Calculated properties

Q: What does r2SCAN + spin-orbit coupling give for Pd3V2S8 (space group P-3m1) (remark: The undoped crystal's own electrons and holes change the coefficient by 10 μV/K or more up to 10¹⁹ per cm³ at 900 K, and the second set's often at heavier doping and lower temperature too. Those values hang on the gap, and on giving electrons and holes the same relaxation time. r2SCAN usually makes a gap too narrow. HSE06 gives these bands a gap of 1.71 eV)?
A: The σa/τ (undoped, 600 K) is 0.00046 ×10¹⁸ per Ω m s, the σa/τ (undoped, 900 K) is 0.020 ×10¹⁸ per Ω m s, the intrinsic σ/τ along c at 600 K is 0.0011 ×10¹⁸ per Ω m s and the intrinsic σ/τ along c at 900 K is 0.047 ×10¹⁸ per Ω m s.